Crystal  Space group  Theory  Remark  Result
Cs2Th2As3  R-3m  rev-vdW-DF2  -  volume of the conventional unit cell (hexagonal axes) 815.2 Å³; number of formula units Z 3
NaZnSb (sodium zinc antimonide)  F-43m  MACE-MPA-0 (machine-learned potential)  -  unit cell volume 306.2 Å³; number of formula units Z 4; volume per atom 25.52 Å³
TiFeNi2  I4/mmm  PBEsol  -  volume of the conventional unit cell 92.02 Å³; number of atoms in the cell 8; volume per atom 11.50 Å³
karrooite (magnesium dititanate)  Cmcm  PBEsol  -  unit-cell volume (Z = 4) 361.9 Å³; volume per atom 11.31 Å³
Fe2TcGa  I4/mmm  r2SCAN  -  unit-cell volume 103.6 Å³; number of atoms in the cell 8
RbFeInF6  Imma  PBE+U  -  unit cell volume (Z = 4) 658.1 Å³; volume per atom 18.28 Å³
Ca8HoCr7F40  P-1  r2SCAN+U  -  unit-cell volume 810.9 Å³; number of atoms in the cell 56
monoclinic Li2ZrO3  C2/c  r2SCAN  -  unit cell volume (Z = 4) 242.4 Å³
Zr2InC  R3m  HSE06  -  volume of the unit cell (hexagonal axes, 12 atoms) 218.9 Å³
ScCoCuSn  F-43m  r2SCAN  -  volume of the unit cell (Z = 4) 245.4 Å³; volume per atom 15.34 Å³
In3Ga4P6As  R3m  PBEsol  -  cell volume V (hexagonal axes, 42 atoms) 953.3 Å³
Hf2Pt3S5Se5  P3m1  r2SCAN+D3(BJ)  -  unit cell volume (15 atoms) 319.7 Å³
zinc-blende cadmium selenide  F-43m  bond-order (force field)  -  unit cell volume (8 atoms) 220.8 Å³; volume per atom 27.60 Å³
AlSnO3  P-31m  r2SCAN  -  unit cell volume 138.2 Å³; number of formula units Z 2
Ba2InSbSe5  Cmc21  HSE06+D3  -  volume of the unit cell 1029 Å³; number of atoms in the cell 36; volume per atom 28.59 Å³
Pb2ZrTiO6  P4mm  MACE-MPA-0 (machine-learned potential)  -  unit cell volume 146.8 Å³; number of atoms in the cell 10
CuBi2VO6  C2/m  PET-OMat-S (machine-learned potential)  -  volume of the unit cell (20 atoms) 260.9 Å³; volume per atom 13.05 Å³
CaBaSn2O6  P4/mmm  PBE  -  cell volume 140.0 Å³; number of formula units Z 1
Ca3AsP2  P-62m  r2SCAN+rVV10  -  conventional cell volume 295.4 Å³; number of formula units Z 2
C16H10HgN4S4  C2  rVV10  -  unit cell volume (Z = 2) 859.2 Å³
Zr3Ti3Pd16Al7  P4/mmm  r2SCAN  -  unit cell volume 908.9 Å³; number of formula units Z 2; volume per atom 15.67 Å³
Zn4PtSeTe4  P4mm  PET-MAD-S 1.6 (machine-learned potential)  -  unit cell volume 241.1 Å³; number of atoms in the cell 10
Na5InS4  Pmmn  r2SCAN  -  unit-cell volume (Z = 2) 512.8 Å³
SiS  Cmc21  r2SCAN+D3(BJ)  -  cell volume V 176.6 Å³; number of atoms in the cell 8; volume per atom 22.08 Å³
YMn6Ge6  P6/mmm  r2SCAN  -  unit-cell volume (13 atoms) 189.5 Å³
L10 MnGa  -  r2SCAN+rVV10  -  unit cell volume 26.73 Å³; number of formula units Z 1
InAl3P4  Pm  r2SCAN  -  unit cell volume 173.4 Å³; number of formula units Z 1
ordered MnSe0.5Te0.5  P-4m2  PET-OMat-S (machine-learned potential)  not the ground state  cell volume V 115.8 Å³; number of atoms in the cell 4
K2CdTiO4  I-4  MACE-MPA-0 (machine-learned potential)  doubtful: it relaxed to a cell whose proportions differ from the given one's by over 8%  volume of the unit cell (16 atoms) 297.8 Å³
Sn2Ge9Pb  P3m1  N12  -  volume of the unit cell (12 atoms) 316.5 Å³
HfSi3C2Ge2  P3m1  LDA  -  volume of the conventional unit cell (Z = 1) 118.5 Å³
h-MgO  P63/mmc  PBEsol  -  cell volume 44.34 Å³; number of formula units Z 2